| Formula | Space group | System | Functional | Adsorption energy of O by HSE06 [eV] |
|---|---|---|---|---|
| TiNb2C2 | C2/c | (10-1) surface | the study of adsorption in HSE06 (starting from r²SCAN's structures) | -2.71 |